Simulation summary

## tetragonal Sc2S2Se in I-4m2, #119
MACE-MPA-0 (machine-learned potential) results
unit-cell volume: 244.0 Å³
number of formula units Z: 2

## triclinic Mg8Ga16Te16Se15S in P1, #1
HSEsol results
cell volume: 1569 Å³
number of formula units Z: 1

## rhombohedral CsSbO3 in R-3, #148
r²SCAN+rVV10 results
conventional cell volume (hexagonal axes): 555.3 Å³
number of atoms in the cell: 30
volume per atom: 18.51 Å³

## BSiGeP in Cc
WC results
conventional cell volume: 255.2 Å³
number of formula units Z: 4

## hexagonal Mn2CuCoGe2 in P-6m2, #187
PBE results
unit-cell volume (6 atoms): 77.15 Å³
volume per atom: 12.86 Å³

## tetragonal LuTi2Ga4 in I4/mmm, #139
vdW-DF2 results
cell volume V: 264.8 Å³
number of atoms in the cell: 14

## monoclinic CsRb3Cl8 in Cm, #8
PBEsol results
cell volume: 846.7 Å³
number of atoms in the cell: 24

## orthorhombic Mg4SO3 in Amm2, #38
SCAN+rVV10 results
conventional cell volume (Z = 2): 230.7 Å³
volume per atom: 14.42 Å³